| crystal | symmetry | case | method | remark | result |
|---|---|---|---|---|---|
| Ca2AgZn4Ge3 | P-4m2 | - | r²SCAN | - | field gradient Vzz (Ca) -1.20 ×10²¹ V/m²; field gradient's asymmetry (Ca) 0.79; quadrupole coupling size (Ca) 1.18 MHz; highest NQR line (Ca) 0.236 MHz; field gradient Vzz (Ag) -3.97 ×10²¹ V/m²; field gradient's asymmetry (Ag) 0.00 |
| Zr5Ge3N | P63/mcm | boron dopant on a nitrogen site (B(N)), substituted fraction x = 1/4 | PBEsol | - | substitution energy 2.85 eV |
| CsAsCl6 | F-43m | lattice parameters set to CsVCl6 values | HSE06 | - | computed band gap 2.51 eV |
| CeSe2Br2 | P-1 | - | r2SCAN+rVV10 | - | formation energy -1.49 eV/atom |
| In(101)/YAlO3(001) (orthorhombic perovskite type) interface | - | - | r2SCAN+rVV10 with HSE06 band edges | - | electron barrier 3.07 eV |
| SrFe3(P2O7)2 | P21/c | - | r2SCAN+U | - | elastic constant (C44) 53.5 GPa; elastic constant (C55) 54.1 GPa; elastic constant (C66) 48.7 GPa; elastic constant (C15) -0.6 GPa; elastic constant (C25) 10.0 GPa; elastic constant (C35) 10.4 GPa |
| BaAlSnH | P3m1 | - | r²SCAN | - | density 4.814 g/cm³; mean distance to the nearest neighbour 2.218 Å; lattice constant a 4.594 Å; lattice constant c 5.361 Å; mean distance from the Ba site to its 3 nearest neighbours 2.722 Å |
| Y8Ni2S | C2/m | - | r²SCAN | - | quadrupole coupling size (S) 2.51 MHz; highest NQR line (S) 1.31 MHz |
| Ag3Mn3VS8 | R-3m | - | r²SCAN | - | nearest neighbours (V–S) 2.42 Å; nearest neighbours (Mn–S) 2.44 Å; nearest neighbours (Ag–S) 2.70 Å |
| CaAl4 | I4/mmm | - | r²SCAN | - | bulk modulus 60 GPa |
| Cs3RbHg4 | P1 | - | HSE06 | - | formation energy -0.22 eV/atom |
| Y2Rh4Ge3 | Cmce | - | r²SCAN | - | plasma frequency 2.50 eV; rms Fermi velocity 2.91 ×10⁵ m/s; resistivity times mean free path 24.8 ×10⁻¹⁶ Ω m²; lowest plasma frequency 2.12 eV; highest plasma frequency 2.94 eV; resistivity times mean free path along best axis 18.5 ×10⁻¹⁶ Ω m² |
| Sr2B5O9(OH)·H2O | P1 | - | r²SCAN | - | powder d 0.85 pm/V; largest d with pump and harmonic polarised alike 1.20 pm/V; Miller ratio 0.194 pm/V |
| scandium orthotantalate (ScTaO4) | I-4m2 | - | PBEsol | without LO-TO splitting | highest zone-center phonon frequency 674 cm-1 |
| amorphous Hf0.82Ta0.18O2.09 | - | - | r²SCAN | a learned potential made the glass | static dielectric constant 19.094 |
| Ca3Ge4 | P63/m | Si on Ge's site, site 2d at 2/3 1/3 0.25, in the growth that favours it most | r2SCAN with HSE06 band edges | - | formation energy with Fermi level at valence band top (charge 0) -0.07 eV |
| Zr3SSe5 | P31m | - | HSE06+D3 | - | volume 25.5 Å³/atom |
| Cs2KYAs2 | Ibam | - | r2SCAN+rVV10 | - | energy above hull 0.0 meV/atom; cohesive energy 3.09 eV/atom; density 3.94 g/cm³ |
| orthorhombic silicon diarsenide (010) surface | - | As termination above 2 As, from the bulk band edges | HSE06 | - | surface ionization energy 5.28 eV |
| Ta3Ru2Rh | P4/mmm | - | r²SCAN | - | bulk modulus 260 GPa |
| AlSiTe | R-3m | - | HSE06 | - | computed least direct gap 1.99 eV |
| MgV3O4F4 | Pm | - | HSE06 | - | computed least direct gap 1.83 eV |
| NiS2O6F2 | P-3 | - | r2SCAN+U+rVV10 | - | electron density of states mass 28 m_e; effective density of conduction states at 300 K 3.7e+21 per cm³; distance to the next conduction band of its spin 0.00 eV; distance to the conduction bottom of the other spin 1.58 eV; hole mass 3.0 m_e; hole density of states mass 8.1 m_e |
| Cu2NiIrO6 | R3 | - | r2SCAN+U | - | volume 10.0 Å³/atom |